First-principles data

intermetallic TiVSn₄ (I4/mcm) by DFT-r2SCAN -> mean sphere-integrated spin moment per V atom 1.84 μB
intermetallic V₆MoFe (Cmmm) by DFT-r2SCAN -> mean sphere-integrated spin moment per Fe atom 1.63 μB